We ran PBEsol on PdCo3SiGe3 (Cm) (-2.4% biaxial strain in the (100) plane, other dimensions held) and found that its mean density of states in a window of roughly ±0.2 eV centred on E_F is 0.484 states/eV per atom, its strain energy is 19.45 meV atom⁻¹ and its average in-plane normal stress (+ tensile, − compressive) is -10.51 GPa. We ran r2SCAN on the Sc2Mg2AgAu2Zn(100) surface (P-4m2) (ScMgAuZn-terminated, with ScMgAgAu beneath) and found that its work function Φ is 3.82 eV. When FeRh5Zn4 (P4/mmm) is calculated with r2SCAN, the shear modulus is 88.0 GPa, the Young modulus is 230 GPa, the Poisson's ratio ν is 0.31, the density ρ is 10.4 g/cc, the bulk modulus (K) is 200 GPa and the elastic anisotropy (universal index) is 0.55. We ran r2SCAN+rVV10 on C19H14Cl2O3 (P2_1) and found that its average QTAIM atomic volume of C is 10.1 Å3, its average QTAIM atomic volume of H is 6.2 Å3, its average QTAIM atomic volume of O is 16.9 Å3 and its average QTAIM atomic volume of Cl is 29.3 Å3. When K3MnS3 (P2_1/c) is calculated with r2SCAN+rVV10, the total magnetic moment per atom is 0.00 μB/atom. When ZnTa2(P2O7)3 (P2_1/c) is calculated with HSE06, the theoretical energy band gap is 5.20 eV. We ran r2SCAN on Mn2VAl (P4/mmm) (remark: metallic, and in good metals electrons carry most of the heat) and found that its ratio of bulk to shear moduli (K/G) is 1.26, its longitudinal sound velocity is 6.30 km s⁻¹, its transverse sound velocity is 3.91 km s⁻¹, its mean sound speed is 4.31 km s⁻¹, its Debye temperature is 534 K and its κ_min is 1.4 W/mK. When Yb2WO6 (P2/c) is calculated with r2SCAN, the ratio of bulk to shear moduli (K/G) is 2.08, the longitudinal sound velocity is 5.38 km s⁻¹, the transverse sound velocity is 2.91 km s⁻¹, the mean sound speed is 3.25 km s⁻¹, the Debye temperature is 423 K and the κ_min is 1.2 W/mK. We ran r2SCAN on Sr2Pd3AlGe4 (P-4m2) and found that its unscreened plasma frequency is 4.78 eV, its r.m.s. Fermi speed is 6.56 ×10⁵ m/s, its product of electrical resistivity ρ and carrier mean free path λ is 14.7 ×10⁻¹⁶ Ω m², its minimum unscreened plasma frequency is 3.21 eV, its ω_p,max is 5.39 eV and its resistivity–mean free path product along the best axis is 11.9 ×10⁻¹⁶ Ω m². We ran PBEsol on CuZrF6 (P2_1/c) and found that its ΔE_f is -2.73 eV atom⁻¹. When C_B in Mg2Rh5GaB2 (P4/mbm) (1-in-8 replacement) is calculated with r2SCAN, the mean density of states in a window of roughly ±0.4 eV centred on E_F is 0.252 states/eV per atom. We ran r2SCAN0, of the electrons alone, at long wavelengths on Ba2SiO4 (I-43d) and found that its birefringence δ is 0.000 and its real part of the refractive index is 1.764. In experiments on Ba2SiO4 (Pnma), the refractive index is 1.81 (at 589 nm, least principal value). We ran G0W0 from r2SCAN on GaNb3O9 (Pmc2_1) (start: r²SCAN) and found that its lowest direct QP gap from one-shot GW starting from r2SCAN is 4.35 eV and its r2SCAN-based G0W0 direct–fundamental gap difference is 0.03 eV. When Cu6GeMoS8 (P6_3mc) is calculated with r2SCAN, the average phonon frequency of the Cu atoms is 133 1/cm, the average phonon frequency of the Ge atoms is 202 1/cm, the average phonon frequency of the Mo atoms is 241 1/cm and the average phonon frequency of the S atoms is 278 1/cm. We ran rVV10 on Sc4S3 (R-3m) and found that its lowest zone-center optical phonon frequency (negative if imaginary) is 93.89 1/cm. We ran r2SCAN on Rb2NaAuF6 (I4/m) and found that its mean Bader charge on rubidium atoms is 0.91 e, its mean Bader charge on sodium atoms is 0.90 e, its mean Bader charge on gold atoms is 1.55 e and its mean Bader charge on fluorine atoms is -0.71 e. When Sr2Ta2O7 (Cmcm) is calculated with evGW0 from r2SCAN, the evGW0 direct band gap is 5.40 eV. When it is measured, the band gap is 4.55 eV (powder). We ran r2SCAN+U+rVV10 on TiGeO3 (I4/m) (remark: has imaginary modes) and found that its most imaginary phonon frequency is -177 1/cm, its phonon cutoff frequency is 859 1/cm and its highest zone-center longitudinal optical phonon frequency is 841 1/cm. When Cs2ThCl6 (P-3m1) is calculated with r2SCAN+rVV10, the √⟨u_c²⟩ of Cs at 298 K is 0.165 Å, the rms displacement of Cs perpendicular to c at 298 K is 0.172 Å, the √⟨u_c²⟩ of Th at 298 K is 0.142 Å, the rms displacement of Th perpendicular to c at 298 K is 0.122 Å, the √⟨u_c²⟩ of Cl at 298 K is 0.177 Å and the rms displacement of Cl perpendicular to c at 298 K is 0.185 Å. We ran PET-OMat-S (machine-learned potential) on Na4MgSi2Se6 (C2) (-2% uniaxial strain parallel to [100]) and found that its strain energy is 1.615 meV atom⁻¹ and its uniaxial tensile stress (negative in compression) is -1.060 GPa. We ran r2SCAN on Ti3Pt4Bi2Sb2 (I-42m) and found that its phonon cutoff frequency is 267 1/cm, its highest zone-center longitudinal optical phonon frequency is 264 1/cm, its ⟨ω_ph⟩ is 153 1/cm, its Debye temperature from the mean phonon frequency is 293 K, its widest phononic band gap is 25 1/cm and its ZPVE is 28.4 meV atom⁻¹. We ran r2SCAN+U on Rb4NpO5 (I4) and found that its size of the spin moment per neptunium atom with spin-orbit interaction included is 0.92 μ_B. When Li2Fe(SO4)2 (P2_1/c) is calculated with r2SCAN+U, the rms displacement of S along the a axis at 298 K is 0.082 Å, the r.m.s. amplitude of vibration of sulfur parallel to the b axis at 298 K is 0.081 Å, the √⟨u_c²⟩ of S at 298 K is 0.088 Å, the rms displacement of O along the a axis at 298 K is 0.114 Å, the r.m.s. amplitude of vibration of oxygen parallel to the b axis at 298 K is 0.105 Å and the √⟨u_c²⟩ of O at 298 K is 0.114 Å. We ran HSE06 on SrMoO4 (P2_1/c) and found that its theoretical energy band gap is 5.75 eV. We ran PBEsol on HSE06 bands with spin–orbit coupling on Sc2SSe2 (Immm) (at 2 GPa) and found that its mean mobility of electrons over crystal directions at 300 K is 112.1 cm² V⁻¹ s⁻¹ and its orientation-averaged mobility of holes at 300 K is 165.1 cm² V⁻¹ s⁻¹. We ran r2SCAN on CaGe2O5 (Pbam) and found that its compression modulus is 167 GPa. We ran r2SCAN on La3Ga4Si2 (C2/m) and found that its compression modulus is 81 GPa. When NiPd2Zn9 (P-1) is calculated with r2SCAN, the DOS(E_F) is 0.28 per eV per atom. When MgCo6GaC2 (Fm-3m) is calculated with BEEF-vdW (remark: doubtful: it includes the strain energy of another functional's geometry), the ΔE_f is -0.05 eV atom⁻¹. When Zn2Ga2O5 (R3m) (+1.5% biaxial strain in the (10-10) plane) is calculated with PBEsol (remark: without LO-TO splitting), the highest Γ-point phonon frequency is 678 1/cm. When Ta6MoPt (I4/mmm) is calculated with r2SCAN, the shear modulus is 91.9 GPa, the Young modulus is 243 GPa, the Poisson's ratio ν is 0.32, the density ρ is 16.6 g/cc, the bulk modulus (K) is 229 GPa and the elastic anisotropy (universal index) is 0.24. We ran r2SCAN+rVV10 on Ca2PtBi (P4/mmm) and found that its spectral width of the hyperbolic regime is 0.87 eV and its average interband contribution to Im(ε) in the 800–2500 nm range is 14.